Computed values

[rVV10] Pt2S2SeTe (P1): cell volume = 127.8 Å³, number of atoms in the cell = 6, volume per atom = 21.31 Å³
[r2SCAN meta-GGA] Cu9Ge (P-1): conventional cell volume = 235.6 Å³, number of atoms in the cell = 20
[HSE12s] BaSe3 (Cmcm): volume of the unit cell (Z = 4) = 549.9 Å³
[DFT-LDA] AlReSi (P4/nmm): unit cell volume (6 atoms) = 79.26 Å³
[r2SCAN meta-GGA] alpha-quartz GeO2 (P3121): conventional cell volume (Z = 3) = 122.5 Å³, volume per atom = 13.61 Å³
[DFT (PBE)] Mg2SnSiO6 (R3): volume of the conventional unit cell (hexagonal axes) = 309.4 Å³, number of atoms in the cell = 30
[DFT (PBEsol)] KYCo2O6 (P4/mmm): unit-cell volume = 104.0 Å³, number of formula units Z = 1
[r2SCAN meta-GGA] NiSiSr2 (R3m): cell volume (hexagonal axes) = 366.6 Å³, number of atoms in the cell = 12
[r2SCAN meta-GGA] AlGa2O6Sc (C2/m): unit cell volume = 202.6 Å³, number of atoms in the cell = 20
[PET-OMAD-S (machine-learned potential)] SnPbZrTiO6 (Imm2): unit cell volume (Z = 2) = 266.3 Å³, volume per atom = 13.31 Å³
[WC] GeLi2PbS2Se2 (Fmm2): cell volume V (Z = 4) = 700.9 Å³
[OFR2] F6WYb (Fm-3m): unit cell volume = 565.4 Å³, number of atoms in the cell = 32
[r2SCAN meta-GGA] O11Sc2Te4 (C2/c): cell volume = 913.2 Å³, number of formula units Z = 4, volume per atom = 13.43 Å³
[DFT (PBEsol)] AuCo3Sn4 (P2/m): conventional cell volume = 141.9 Å³, number of formula units Z = 1
[r2SCAN meta-GGA] Bi2O7Ti2 (P31): unit cell volume (Z = 6) = 857.3 Å³
[DFT-LDA] LiRh2Si2 (P4/mbm): unit cell volume (10 atoms) = 130.6 Å³
[SevenNet-l3i5 (machine-learned potential)] BaSrHfSnO6 (F-43m): conventional cell volume (40 atoms) = 575.9 Å³
[r2SCAN+rVV10] Cr2GeS6Si (R3) (remark: not the ground state): unit cell volume (hexagonal axes) = 575.8 Å³, number of formula units Z = 3
[r2SCAN meta-GGA] LuAl3O6 (R3): unit cell volume (hexagonal axes) = 285.6 Å³, number of formula units Z = 3
[SCAN+rVV10] BiISe (P63mc): cell volume (Z = 2) = 208.1 Å³
[TM] PdRuSi2 (Pmc21): unit cell volume = 110.2 Å³, number of formula units Z = 2, volume per atom = 13.78 Å³
[SCAN] S3Sr4Te (Pm-3m): unit-cell volume = 242.0 Å³, number of formula units Z = 1
[PET-OMat-S (machine-learned potential)] Pd5Au (C2/m): cell volume = 188.9 Å³, number of formula units Z = 2
[HSE06 hybrid DFT] NaZnCdAlSe3S (P1): volume of the unit cell (8 atoms) = 202.1 Å³
[SevenNet-l3i5 (machine-learned potential)] Hf3N2Zr (Amm2): cell volume = 189.1 Å³, number of formula units Z = 2
[r2SCAN meta-GGA] AlInN2 (P3m1): unit cell volume (8 atoms) = 103.5 Å³
[AM05] AlC3Nb4 MAX phase: unit cell volume = 202.9 Å³, number of formula units Z = 2
[HSE06+D3] TiAl3-type Pd3Ta: unit cell volume = 115.8 Å³, number of formula units Z = 2
[BEEF-vdW] Ir3LaZn2 (P6/mmm): volume of the conventional unit cell (6 atoms) = 108.3 Å³
[r2SCAN meta-GGA] B2Cu2S3 (Cmcm): volume of the conventional unit cell (28 atoms) = 378.8 Å³
[DFT (PBEsol)] BaCuSb (P63/mmc): volume of the unit cell (Z = 2) = 168.0 Å³
[r2SCAN meta-GGA] Au3Cu (P63/mmc): unit-cell volume (8 atoms) = 129.2 Å³